Simulation summary

* RuZn in Pm-3m: r²SCAN total magnetic moment per atom 0.6 μB per atom
* orthorhombic Ru2Ta in Immm, no. 71: r²SCAN total magnetic moment per atom 0.0 μB per atom
* Ta8Ir in R-3: r²SCAN total magnetic moment per atom 0.0 μB per atom
* rhombohedral Bi2Te2Se in R-3m, no. 166: HSE06+D3 total magnetic moment per atom 0.0 μB per atom
* hexagonal SnNb3CsSb4 in P6/mmm, no. 191: r²SCAN total magnetic moment per atom 0.0 μB per atom
* orthorhombic TiBeN2 in Pnma, no. 62: r2SCANh total magnetic moment per atom 0.0 μB per atom
* orthorhombic KIO3 in Pna2_1, no. 33: r2SCAN+rVV10 total magnetic moment per atom 0.0 μB per atom
* PbAl(OH)2F3 in P-1: r2SCAN+rVV10 total magnetic moment per atom 0.0 μB per atom